DFT results

cubic YN (100)/hexagonal MoSe2 (0001) stack by r2SCAN+rVV10 => ideal work of separation (W_sep) 0.562 J m-2, shortest distance across the interface 3.18 angstrom, interface dipole potential -1.01 eV
cubic PrPt2 (100)/tetragonal WO3 (001) stack by r2SCAN+rVV10 (remark: this method failed a lab check: work of separation) => ideal work of separation (W_sep) 2.65 J m-2
orthorhombic NiGe (101)/orthorhombic BaCl2 (001) stack by r2SCAN+rVV10 (remark: this method failed a lab check: work of separation) => ideal work of separation (W_sep) 0.66 J m-2
orthorhombic Sr2PdO3 (001)/tetragonal ZrO2 (100) stack by r2SCAN+rVV10 => ideal work of separation (W_sep) 1.84 J m-2, shortest distance across the interface 2.07 angstrom, interface dipole potential -2.29 eV
cubic NdSe (100)/cubic ZnS (110) stack by r2SCAN+rVV10 (remark: this method failed a lab check: work of separation) => ideal work of separation (W_sep) 0.78 J m-2
Pb (001) on top of B-terminated NbB2 (0001) by r2SCAN+rVV10 => separation work 1.53 J m-2, work of adhesion (limited to the metal's work of cohesion) 0.93 J m-2, wetting angle 0 °, vertical distance across the interface 2.45 angstrom
cubic SrTl (111)/cubic Au (111) stack by r2SCAN+rVV10 => ideal work of separation (W_sep) 1.97 J m-2, shortest distance across the interface 2.83 angstrom, ΔΦ (film relative to the substrate) -1.67 eV
P31c Si3N4(10-10) on Pnma GdScO3(100) by r2SCAN+rVV10 => ideal work of separation (W_sep) 3.58 J m-2, shortest distance across the interface 1.64 angstrom, interface dipole potential 3.24 eV
cubic Al (100)/orthorhombic Ta3N5 (023) stack by r2SCAN+rVV10 (remark: this method failed a lab check: work of separation) => ideal work of separation (W_sep) 1.48 J m-2
Pt3Sn (111) on top of MoO2 (100) by r2SCAN+rVV10 (remark: this method failed its lab check) => separation work 1.68 J m-2, work of adhesion (limited to the metal's work of cohesion) 1.68 J m-2, wetting angle 91 °
cubic Li (110)/orthorhombic CaNb2O4 (010) stack by r2SCAN+rVV10 (remark: this method failed a lab check: work of separation) => ideal work of separation (W_sep) 1.21 J m-2
cubic YN (100)/cubic Ba2MgWO6 (100) stack by r2SCAN+rVV10 => ideal work of separation (W_sep) 1.60 J m-2, shortest distance across the interface 2.01 angstrom, interface dipole potential -1.36 eV